1. SnCrAgS3 in Cmcm: r²SCAN shifted to the HSE06 gap theoretical offset of the absorption onset above the band gap 0.34 eV, absorption threshold for vertical transitions at α = 10 μm⁻¹ 1.81 eV, direct optical absorption coefficient α at λ = 589 nm 15 per μm, ideal PCE at 0.5 μm absorber thickness (direct transitions only) 22.8 %
2. (001) Ta2Zn2O7 surface in C2/m: DFT (r2SCAN) surface energy per unit area 0.61 J/m2
3. C15H12N2O2S in P2_1: hybrid DFT (HSE06) theoretical E_gap 3.70 eV
4. (001) Au2Ta surface in I4/mmm: DFT (r2SCAN) work function 4.40 eV
5. NaTlP2O6 in C2/c: DFT (r2SCAN) mean atomic volume 14.9 Å³/atom
6. Si2ON2 (disilicon dinitride oxide) in Cmc2_1, B substituting for Si (B_Si), defect formation energy minimized over growth conditions: r²SCAN with HSE06 band edges (remark: further charges may be stable) defect formation energy at mid-gap 1.54 eV
7. SrPdTe in P63/mmc: r²SCAN+rVV10 formation energy relative to the convex hull 67 meV per atom, E_coh 4.26 eV atom⁻¹, crystal density 6.82 g/cc, energy of formation including the spin-orbit interaction -1.282 eV atom⁻¹
8. Ba5SeS4 in Immm: r²SCAN+rVV10 average Bader volume of Ba 27.9 Å3, average Bader volume of Se 41.7 Å3, average Bader volume of S 38.0 Å3
9. a-N49Si46B5 (2.811 g/cm3): r²SCAN+rVV10 (remark: a learned potential made the glass) Cahill-Pohl minimum thermal conductivity at 300 K 1.5 W/m-K, Cahill-Pohl minimum thermal conductivity at high temperature 2.2 W/m-K, vL 9.63 km/s, transverse speed of sound 5.67 km/s
10. ordered Hg0.5Cd0.5Te in P3m1, Te on the Hg site (Te_Hg), defect formation energy minimized over growth conditions: r²SCAN+rVV10 with HSE06 band edges (remark: further charges may be stable) formation energy at the VBM for charge state +2 1.06 eV, formation energy at the VBM for charge state +1 1.09 eV, formation energy at the VBM for charge state 0 1.32 eV
11. ULiRb2S4 in P2/m: r²SCAN+rVV10 Rb 4p orbital occupancy per atom 6.0, mean energy of the filled rubidium 4p states measured from the valence band edge -10.71 eV, U 6d orbital occupancy per atom 2.6, U 5f orbital occupancy per atom 2.8, mean energy of the filled uranium 5f states measured from the valence band edge -0.80 eV, S 3p orbital occupancy per atom 4.7
12. Zr3NiPdAuAl3 in P-6: DFT (r2SCAN) main component Vzz of the EFG tensor at Al 0.97 ×10²¹ V/m², EFG asymmetry parameter η at the Al site 0.25, magnitude of the Al quadrupole coupling constant 3.44 MHz, highest pure quadrupole resonance frequency of aluminum 1.02 MHz
13. Rb2CuNiCl6 in P-3m1: DFT (LDA) magnetization M 0.20 μB/atom
14. (10-10) Sn2GaLa6 surface in P-62m, film thickness 7.1 Å: DFT-PBEsol work function 2.88 eV
15. GaBiS3 in P-3m1: r²SCAN+rVV10 shear modulus 18 GPa, elastic modulus (E) 47 GPa
16. BeCdSe2 in P-4m2, +1% biaxial strain in the (001) plane: DFT (r2SCAN) theoretical smallest valence-to-conduction band gap at the same k-point 2.042 eV
17. Tl (0001)/PtS2 monolayer junction: r²SCAN+rVV10 unrelaxed work of adhesion 0.637 J/m2, interfacial separation d_int 2.661 Å, WF of the contact 3.623 eV, E_vac(with sheet) − E_vac(without sheet) 1.376 eV
18. RuLa3 in Pnma: DFT (r2SCAN) ρ (I ∥ a) at 300 K 360 μΩ-cm, b-axis resistivity at 300 K 390 μΩ-cm, c-axis resistivity at 300 K 430 μΩ-cm
19. AlHf4PC2 in P-6m2: hybrid DFT (HSE06) (remark: without LO-TO splitting) highest-frequency Γ mode without LO–TO splitting 563 cm^-1
20. Ga2CuPd4Fe in P4/mmm: r²SCAN + spin-orbit coupling μ_orb of Pd (spins ∥ c) 0.006 Bohr magnetons, palladium orbital moment m_orb for S ∥ a 0.009 Bohr magnetons
21. SnRb4GeSe6 in P1: r²SCAN+rVV10 mean atomic volume 34.6 Å³/atom
22. PdCuTlF5 in Imma: r²SCAN+U Tl 6s orbital occupancy per atom 1.9, mean energy of the filled thallium 6s states measured from the valence band edge -3.61 eV, Tl 6p orbital occupancy per atom 0.4, mean energy of the filled thallium 6p states measured from the valence band edge -5.07 eV, Cu 3d orbital occupancy per atom 9.1, mean energy of the filled copper 3d states measured from the valence band edge -4.96 eV
23. Lu(SeO3)Cl in Pnma: DFT (r2SCAN) C11 42.7 GPa, C12 13.9 GPa, C13 40.4 GPa, C22 177 GPa, C23 28.6 GPa, C33 127 GPa
24. Zr4CSe5 in C2/m: DFT (r2SCAN) bulk modulus B0 69 GPa
25. Mg3RhAg2 in P4/mmm, In substituting for Mg (13-fold site), 1 in 12: DFT-PBEsol ΔE_sub -0.09 eV
26. Zn5Rh2Y4 in P2/m: DFT (r2SCAN) E_form -0.49 eV atom⁻¹
27. Sn4SrSe2S3 in Imm2: vdW-DF2 electron band mass 0.24 m_e
28. (100) FeTaP surface in Pnma, top layer Ta, then Ta and, on the other side, top layer Fe, then P: DFT (r2SCAN) average surface energy of the two slab faces 3.00 J/m2, tensile surface stress averaged over both faces and all in-plane directions 2.8 N/m
29. PaPdRbTe3 in Cmcm: r²SCAN+rVV10 formation energy relative to the convex hull 0.0 meV per atom, E_coh 4.33 eV atom⁻¹, crystal density 6.98 g/cc, energy of formation including the spin-orbit interaction -1.062 eV atom⁻¹
30. GaZn2PtSr in Imm2: DFT (r2SCAN) imaginary part of the interband dielectric function at 3 eV 6.7, imaginary part of the interband dielectric function at 5 eV 5.6
31. amorphous Si3N4, Lu on Si's site, mean over sites, Fermi level at the valence band's top, against hcp Lu and Si: DFT (r2SCAN) (remark: the same calculation in HSE06 failed its lab check in oxides; a learned potential made the glass) E_f (q = 0) 1.22 eV, E_f (q = -1) 1.40 eV
32. Sr3Au4Al4 in I-43m: DFT (r2SCAN) main component Vzz of the EFG tensor at Sr -6.25 ×10²¹ V/m², EFG asymmetry parameter η at the Sr site 0.00, magnitude of the Sr quadrupole coupling constant 46.1 MHz, highest pure quadrupole resonance frequency of strontium 7.68 MHz, main component Vzz of the EFG tensor at Al -0.62 ×10²¹ V/m², EFG asymmetry parameter η at the Al site 0.00